DFT results

Q: What does r²SCAN+U give for Co2LiO4 [#10]?
A: The mean on-site force constant Φii of Li is 40 N/m, the mean on-site force constant Φii of Co is 537 N/m and the mean on-site force constant Φii of O is 256 N/m.

Task: estimate the r²SCAN+U+rVV10 result for Mn2Rb3Br2Cl5 [#139].
Answer: mean on-site force constant Φii of Rb 25 N/m, mean on-site force constant Φii of Mn 84 N/m, mean on-site force constant Φii of Br 39 N/m and mean on-site force constant Φii of Cl 55 N/m

Q: What does r²SCAN+rVV10 give for Rb2AgCl3 [Pnma]?
A: The mean on-site force constant Φii of Rb is 34 N/m, the mean on-site force constant Φii of Ag is 45 N/m and the mean on-site force constant Φii of Cl is 46 N/m.

Task: estimate the r2SCAN meta-GGA result for hexagonal YO3H3.
Answer: mean on-site force constant Φii of Y 233 N/m, mean on-site force constant Φii of O 374 N/m and mean on-site force constant Φii of H 286 N/m

Q: What does r2SCAN meta-GGA give for orthorhombic RuB2?
A: The mean on-site force constant Φii of Ru is 344 N/m and the mean on-site force constant Φii of B is 240 N/m.

Q: What does r2SCAN meta-GGA give for Ga2MoO10Se2 [#62]?
A: The mean on-site force constant Φii of Ga is 266 N/m, the mean on-site force constant Φii of Mo is 868 N/m, the mean on-site force constant Φii of Se is 525 N/m and the mean on-site force constant Φii of O is 257 N/m.

Q: What does r²SCAN+rVV10 give for ZnSeO3·H2O [P21/c]?
A: The mean on-site force constant Φii of Zn is 142 N/m, the mean on-site force constant Φii of H is 266 N/m, the mean on-site force constant Φii of Se is 545 N/m and the mean on-site force constant Φii of O is 311 N/m.

Q: What does r²SCAN+rVV10 give for PtCs2O2 [#139]?
A: The mean on-site force constant Φii of Cs is 36 N/m, the mean on-site force constant Φii of Pt is 351 N/m and the mean on-site force constant Φii of O is 188 N/m.

Q: What does r²SCAN+rVV10 give for MgBaSe2 [#62]?
A: The mean on-site force constant Φii of Ba is 72 N/m, the mean on-site force constant Φii of Mg is 72 N/m and the mean on-site force constant Φii of Se is 81 N/m.

Q: What does r2SCAN meta-GGA give for Cu3LaS3 [#162]?
A: The mean on-site force constant Φii of La is 131 N/m, the mean on-site force constant Φii of Cu is 48 N/m and the mean on-site force constant Φii of S is 123 N/m.

Q: What does r2SCAN meta-GGA give for matlockite (PbClF)?
A: The mean on-site force constant Φii of Pb is 70 N/m, the mean on-site force constant Φii of Cl is 41 N/m and the mean on-site force constant Φii of F is 54 N/m.

Task: estimate the r2SCAN meta-GGA result for CuLuS2 [#156].
Answer: mean on-site force constant Φii of Lu 142 N/m, mean on-site force constant Φii of Cu 55 N/m and mean on-site force constant Φii of S 136 N/m